First-principles data

formula  space group  functional  remark  result
monoclinic ordered Sc$_{0.5}$Al$_{0.5}$N  Cm  DFT (PBE)  -  unit cell volume (24 atoms) 298.7 Å³; volume per atom 12.45 Å³
rhombohedral Zn$_2$STe  R3m  Stillinger-Weber (force field)  -  unit cell volume (hexagonal axes) 578.8 Å³; number of formula units Z 6
La3Ni2N3P2  I4/mmm  r2SCAN+rVV10  -  unit cell volume 306.9 Å³; number of formula units Z 2
Pb₂ScAlSe₅  Cmc2₁  r2SCAN+rVV10  -  unit cell volume 920.2 Å³; number of atoms in the cell 36
orthorhombic La-Sc-V compound La$_2$ScV  Pmm2  PET-OMat-S (machine-learned potential)  -  unit cell volume 110.4 Å³; number of atoms in the cell 4
vacancy-ordered double perovskite PdRb$_2$Br$_6$  -  r2SCAN meta-GGA  -  unit cell volume 1151 Å³; number of atoms in the cell 36
orthorhombic Ga$_2$Tl$_2$SeTe$_3$  Cmmm  DFT (PBE)  -  unit cell volume 1001 Å³; number of formula units Z 4
rhombohedral V-Pd-Au compound VPd$_2$Au  R$\bar{3}$m  r2SCAN meta-GGA  -  unit cell volume (hexagonal axes, Z = 3) 181.8 Å³
rhombohedral iron tungsten oxide (Fe$_2$W$_3$O$_{12}$)  R$\bar{3}$  r2SCAN+U  -  unit cell volume (hexagonal axes) 1774 Å³; number of atoms in the cell 102
tetragonal PbGeAs$_2$  I$\bar{4}$2d  mBEEF  doubtful: it relaxed to a cell whose proportions differ from the given one's by over 8%  unit cell volume 438.5 Å³; number of atoms in the cell 16
trigonal WNbSSe$_3$  P3m1  rVV10  -  unit cell volume 128.3 Å³; number of formula units Z 1
cubic La-Sn compound La$_3$Sn  Pm$\bar{3}$m  DFT (PBEsol)  -  unit cell volume (Z = 1) 120.9 Å³; volume per atom 30.22 Å³